Calculated properties

DFT (LDA) gives triclinic Na2AsPS4 in P1 (+2% axial strain in the [001] direction) a V/N of 21 Å³/atom.
HSE06 with spin–orbit coupling gives mobile electrons in monoclinic Ag2ZnIn2S5 in Cm a 900 K Seebeck coefficient when doped to 1e+18 carriers per cubic centimeter of -419 μV K⁻¹, a 900 K Seebeck coefficient when doped to 1e+19 carriers per cubic centimeter of -229 μV K⁻¹ and a 900 K Seebeck coefficient when doped to 1e+20 carriers per cubic centimeter of -85 μV K⁻¹.
hybrid DFT (HSE06) predicts that tetragonal SrMg2PtPb in I4mm has a lowest zone-center optical phonon frequency (negative if imaginary) of 56.97 cm-1.
r2SCAN+rVV10 gives SrCaNi3 in P3m1 a C11 of 129 GPa, a C12 of 45.3 GPa, a C13 of 9.1 GPa, a C33 of 56.4 GPa, a C44 of 6.8 GPa and a C14 of -0.8 GPa.